YScSb$_2$ (Pmmn, #59)
functional: r²SCAN+rVV10
Y 4d orbital occupancy per atom: 2.0
Sc 3d orbital occupancy per atom: 1.7
normalized first moment of the occupied Sc 3d projected density of states about E$_F$: -2.09 eV
Sb 5s orbital occupancy per atom: 1.6
normalized first moment of the occupied Sb 5s projected density of states about E$_F$: -9.23 eV
Sb 5p orbital occupancy per atom: 4.0

KSbSeS (C2, #5)
functional: r²SCAN+rVV10
K 3p orbital occupancy per atom: 6.0
occupied K 3p band center relative to the valence band maximum: -13.23 eV
Sb 5s orbital occupancy per atom: 1.8
occupied Sb 5s band center relative to the valence band maximum: -8.37 eV
Sb 5p orbital occupancy per atom: 2.5
Se 4p orbital occupancy per atom: 4.7